Crystal & Space group & Theory & Result \\
\hline
tetragonal Ba122 & No. 139 & GGA-PBEsol & conventional cell volume 188.0 Å³; number of formula units Z 2 \\
La3ThPO5 & P3m1 & GGA-PBE & cell volume V 181.6 Å³; number of atoms in the cell 10 \\
NbPO5 & C2/c & PET-OMat-S (machine-learned potential) & unit cell volume 381.7 Å³; number of formula units Z 4; volume per atom 13.63 Å³ \\
Pr5As2O10Cl & No. 12 & r²SCAN & cell volume V 591.1 Å³; number of formula units Z 2 \\
Ga2Al2SbPAs2 & Aem2 & GFN1-xTB (tight binding) & unit cell volume 751.7 Å³; number of formula units Z 4 \\
Ti3BiTe & No. 11 & r²SCAN & volume of the conventional unit cell (Z = 2) 217.3 Å³ \\
ScCu2Zn & No. 225 & r²SCAN & cell volume V 230.2 Å³; number of atoms in the cell 16 \\
CaNi3CuB & No. 191 & r²SCAN & volume of the conventional unit cell (12 atoms) 150.3 Å³ \\
aluminum metaborate (AlB3O6) & No. 4 & r2SCAN+rVV10 & unit-cell volume 170.4 Å³; number of formula units Z 2 \\
Li2Pt3B & No. 212 & r2SCAN+D4 & cell volume 310.1 Å³; number of atoms in the cell 24 \\
Sc2AsP & No. 166 & DFT-LDA & cell volume (hexagonal axes) 220.3 Å³; number of formula units Z 3; volume per atom 18.36 Å³ \\
livingstonite HgSb4S8 & - & optB86b-vdW & volume of the unit cell 2482 Å³; number of formula units Z 8 \\
CsLuCl4 & No. 137 & PET-OMat-S+D3(BJ) (machine-learned potential) & volume of the unit cell (12 atoms) 466.9 Å³ \\
Pd5HgSe & No. 123 & r²SCAN & conventional cell volume 116.1 Å³; number of atoms in the cell 7; volume per atom 16.59 Å³ \\
InGa2Sb3 & Imm2 & r²SCAN & volume of the conventional unit cell 370.6 Å³; number of atoms in the cell 12; volume per atom 30.89 Å³ \\
Ti2CN4 & P-3m1 & BEEF-vdW & volume of the conventional unit cell (7 atoms) 75.39 Å³ \\
Sn3ReS6Se2 & P3m1 & PBE+D3(BJ) & cell volume V 254.9 Å³; number of atoms in the cell 12; volume per atom 21.24 Å³ \\
CdZn4S4Te & No. 160 & r²SCAN & unit cell volume (hexagonal axes) 672.3 Å³; number of atoms in the cell 30 \\
Ta2RuN3 & No. 174 & PET-OMat-S (machine-learned potential) & cell volume V (6 atoms) 69.15 Å³ \\
Ta3Fe5 & No. 155 & r²SCAN & cell volume V (hexagonal axes) 333.9 Å³; number of formula units Z 3 \\
Sc2CrAl3 & No. 166 & r²SCAN & unit cell volume (hexagonal axes, Z = 3) 323.1 Å³ \\
Heusler Rh2MnSn & Fm-3m & revPBE & unit-cell volume 252.3 Å³; number of atoms in the cell 16 \\
HfPdAgZn & F-43m & PET-OMAD-S (machine-learned potential) & volume of the unit cell (Z = 4) 260.8 Å³; volume per atom 16.30 Å³ \\
NiAs-type nickel(II) telluride & - & PET-OMat-S (machine-learned potential) & unit-cell volume (4 atoms) 73.65 Å³; volume per atom 18.41 Å³ \\